Computed values

* WSr2Rb2O6 in C2/m, No. 12: DFT-r2SCAN volume 18.6 Å3/atom